Computed values

r²SCAN run on SnHf3O8 (P2) finished: energy above hull = 34 meV/atom, cohesive energy = 7.04 eV/atom, density = 8.90 g/cm³, formation energy with spin-orbit coupling = -3.280 eV/atom
r²SCAN+U run on Ca2CuWO6 (P21/c) finished: energy above hull = 40 meV/atom, density = 6.05 g/cm³
r²SCAN+rVV10 run on PbLaO5N (Cm) finished: energy above hull = 63 meV/atom, cohesive energy = 5.00 eV/atom, density = 6.14 g/cm³, formation energy with spin-orbit coupling = -1.669 eV/atom
r²SCAN+U+rVV10 run on Cs4Mn3InCl12 (Im-3m) finished: energy above hull = 38 meV/atom, density = 3.73 g/cm³
r²SCAN+U run on V3O4F2 (P-1) finished: energy above hull = 18 meV/atom, density = 4.42 g/cm³
r²SCAN+rVV10 run on PuLi2Rb2Te4 (C2/m) finished: energy above hull = 12 meV/atom, cohesive energy = 3.33 eV/atom, density = 5.22 g/cm³, formation energy with spin-orbit coupling = -1.256 eV/atom
r²SCAN+rVV10 run on Sr6Te3Se2S (C2/m) finished: energy above hull = 27 meV/atom, cohesive energy = 4.51 eV/atom, density = 4.61 g/cm³, formation energy with spin-orbit coupling = -2.199 eV/atom
r²SCAN run on Cu2Ca3Si4O14 (C2/c) finished: energy above hull = 49 meV/atom, cohesive energy = 5.77 eV/atom, density = 3.59 g/cm³